[PBEsol] BiPb2TaO6 (space group I4/m): unit cell volume (Z = 2) = 296.2 Å³
[PBEsol] In3GaO6 (space group R3): unit cell volume (hexagonal axes, 30 atoms) = 358.4 Å³, volume per atom = 11.95 Å³
[r2SCAN+rVV10] Ba9H2F16 (space group I4/mmm): unit cell volume = 1061 Å³, number of atoms in the cell = 54
[r2SCAN] Sr2NiRuO6 (space group P4/mbm): unit cell volume = 232.6 Å³, number of atoms in the cell = 20, volume per atom = 11.63 Å³
[PBEsol] Ag3InBi2O6 (space group C2/m): unit cell volume (24 atoms) = 404.9 Å³
[r2SCAN] B2 caesium hydride: unit cell volume = 55.48 Å³, number of atoms in the cell = 2
[r2SCAN+rVV10] C6H12PN3 (space group R3m): unit cell volume (hexagonal axes) = 520.1 Å³, number of formula units Z = 3
[r2SCAN] Ba2GaSe4 (space group P21/c): unit cell volume (56 atoms) = 1744 Å³
[PET-OMat-S (machine-learned potential)] Hf4Nb4InGa (space group Cmmm): unit cell volume (20 atoms) = 397.3 Å³
[r2SCAN] KLiZnTe2 (space group I-4m2): unit cell volume (10 atoms) = 287.3 Å³
[CHGNet 0.3.0 (machine-learned potential)] cubic dirubidium selenide: unit cell volume (Z = 4) = 532.3 Å³
[r2SCAN] Hf4V3MoGa4 (space group I-42m): unit cell volume = 404.2 Å³, number of atoms in the cell = 24, volume per atom = 16.84 Å³
[MS1] Cs2BaCd2O4 (space group C2/m): unit cell volume (18 atoms) = 418.2 Å³, volume per atom = 23.23 Å³
[r2SCAN+D3(BJ)] Mo2Se3Te (space group P3m1): unit cell volume = 129.7 Å³, number of formula units Z = 1, volume per atom = 21.62 Å³
[SevenNet-l3i5 (machine-learned potential)] K6TaNbO16 (space group C2): unit cell volume = 771.9 Å³, number of formula units Z = 2
[rigid-ion Morse (force field)] A-type scandium sesquioxide: unit cell volume (5 atoms) = 58.74 Å³